Computed values

We ran r2SCAN on monoclinic K1 Li1 O2 Zn1 (C2/m) and found that its volume of the unit cell (20 atoms) is 254.2 Å³ and its volume per atom is 12.71 Å³.
We ran MEAM (force field) on MgAl (R-3m) and found that its volume of the unit cell (hexagonal axes, 6 atoms) is 119.3 Å³.
We ran PBEsol, at 300 K with vibrations, on the crystal relaxed again in that on rock-salt magnesium sulfide and found that its volume of the unit cell is 141.7 Å³, its number of atoms in the cell is 8 and its volume per atom is 17.71 Å³.
When tetragonal Al1 Y1 Zr2 (P4/mmm) is calculated with SevenNet-l3i5 (machine-learned potential), the volume of the unit cell is 91.98 Å³ and the number of atoms in the cell is 4.
We ran r2SCAN on hexagonal Bi3 Sm5 Zn1 (P6_3/mcm) and found that its volume of the unit cell is 511.6 Å³ and its number of atoms in the cell is 18.
When monoclinic Cd1 Mg1 S1 Te1 (Pm) is calculated with PET-MAD-S 1.6 (machine-learned potential), the volume of the unit cell is 235.2 Å³ and the number of formula units Z is 2.
When rhombohedral N2 Sr1 Zr1 (R-3m) is calculated with HSE06, the volume of the unit cell (hexagonal axes, 12 atoms) is 173.0 Å³.
We ran r2SCAN+U on trigonal F6 Li1 Na1 Ni1 (P321) and found that its volume of the unit cell (Z = 3) is 310.0 Å³.